Computed values

BaAu2Zn2 (I4/mmm) was studied in DFT (r2SCAN), where its electronic DOS at the Fermi energy equals 0.41 per eV per atom.

Mn3O(PO4)3 (P21/m) was studied in r2SCAN+U, where its electronic DOS at the Fermi energy equals 0.097 per eV per atom.

Ca2LaAg9 (R-3m) was studied in DFT (r2SCAN), where its electronic DOS at the Fermi energy equals 0.53 per eV per atom.

Pd2Cu2Au3 (C2/m) was studied in DFT (r2SCAN), where its electronic DOS at the Fermi energy equals 0.29 per eV per atom.